Simulation summary

1. NdCo2Al8 in Pbam, orthorhombic: DFT (r2SCAN) resistivity–mean free path product along the worst axis 55.8 ×10⁻¹⁶ Ω m²
2. NbN (niobium mononitride) in P-62m, hexagonal: DFT (r2SCAN) N-site Vzz -1.11 ×10²¹ V/m², EFG asymmetry parameter η at the N site 0.39, magnitude of e²qQ/h at the N site 0.547 MHz, maximum nitrogen nuclear quadrupole resonance (NQR) frequency 0.463 MHz